DFT results

According to DFT-r2SCAN, RbNaPtCl$_{6}$ [P312, trigonal] has an electronic band gap at the r2SCAN level without SOC of 2.49 eV. According to DFT-r2SCAN, Mg$_{14}$ZrMn [Amm2, orthorhombic] has a Bader partial charge averaged over Mg sites of 0.49 e, a Bader partial charge averaged over Zr sites of -3.70 e and a Bader partial charge averaged over Mn sites of -3.01 e. According to AM05+U, YAuTe2 [P-3m1] has an atomic volume of 27 Å³ per atom. At the DFT-r2SCAN level, KCu$_{2}$F$_{8}$ [I422, tetragonal] shows a magnetic moment at the Cu site of 0.17 μ_B and a magnetic moment at the F site of 0.08 μ_B. At the PET-OMAD-S (machine-learned potential) level, ScTiIr [P$\bar{6}$2m, hexagonal] shows a second-order elastic constant C$_{44}$ of 47.61 GPa, a Poisson's ratio (Hill) of 0.372, a polycrystalline longitudinal elastic wave velocity v$_{l}$ of 4.541 km s⁻¹, a transverse sound velocity v$_{t}$ of the polycrystalline aggregate of 2.047 km s⁻¹ and an elastic-constant Debye temperature T$_{D}$ of 264.1 K. At the DFT-r2SCAN level, Ba$_{2}$LaTaO$_{6}$ [Fm$\bar{3}$m, cubic] shows an electronic band gap at the r2SCAN level without SOC of 4.06 eV. According to DFT-PBEsol, CsRb$_{2}$RhO$_{4}$ [I$\bar{4}$m2, tetragonal] (under uniaxial strain of -3% in the [001] direction) has an atomic volume of 20 Å³ per atom. At the DFT-r2SCAN level, Au$_{3}$Ga [Cmcm, orthorhombic] shows a principal EFG component V$_{zz}$ at the Ga site of 3.15 ×10²¹ V/m², an EFG asymmetry (Ga) of 0.53, a Ga quadrupolar coupling magnitude of 13.0 MHz and a highest pure quadrupole resonance frequency of gallium of 6.80 MHz.